Q: What does r2SCAN give for NiPd8Cu2 (space group C2/m)?
A: The energy of formation is -0.03 eV/atom.

Task: estimate the MACE-MPA-0 (machine-learned potential) result for CsGeSbI6 (space group P312).
Answer: energy of formation -0.79 eV/atom

Task: estimate the r²SCAN+U result for Na4GaCr3O8 (space group R-3m).
Answer: energy of formation -2.23 eV/atom

Q: What does PET-OMat-S (machine-learned potential) give for Sb2GaN2As (space group P3m1)?
A: The energy of formation is 0.39 eV/atom.

Task: estimate the r²SCAN+D3(BJ) result for CaThI2Br4 (space group C2).
Answer: energy of formation -2.13 eV/atom

Q: What does MS2 give for schreibersite (Fe3P)?
A: The energy of formation is -0.26 eV/atom.
As measured, Fe3P (I-4) has a formation enthalpy of -164 kJ/mol (298 K).

Q: What does SOGGA give for AlIn2Sb3 (space group Imm2) (remark: doubtful: it includes the strain energy of another functional's geometry)?
A: The energy of formation is 0.02 eV/atom.

Task: estimate the r2SCAN result for Mo3CoB3 (space group Cmcm).
Answer: energy of formation -0.48 eV/atom